Computed values

When CsCaCl3 (Pm-3m) is measured, the density is 2.9 g/cm³. We ran r2SCAN+rVV10 on cubic perovskite CsCaCl3 and found that its mass per unit volume is 3.00 g/cc, its signed distance to the hull of all other phases (positive above) is -19 meV per atom and its cohesive energy Ec is 4.06 eV per atom.
When Nd2Ti3O9 (C2/m) is calculated with PBEsol, the mass per unit volume is 5.62 g/cc.
As measured, LiTl2YCl6 (phase not stated) has a density of 4.58 g/cm³ (single crystal, 1% Ce-doped). We ran r2SCAN+rVV10 on LiTl2YCl6 (Fm-3m) and found that its mass per unit volume is 4.54 g/cc, its signed distance to the hull of all other phases (positive above) is 29 meV per atom and its cohesive energy Ec is 3.86 eV per atom.
We ran r2SCAN on ThOsIrP2 (P4/nmm) and found that its mass per unit volume is 13.42 g/cc, its signed distance to the hull of all other phases (positive above) is -39 meV per atom, its cohesive energy Ec is 6.63 eV per atom and its electronic density of states at the Fermi level N(EF) is 0.50 per eV per atom.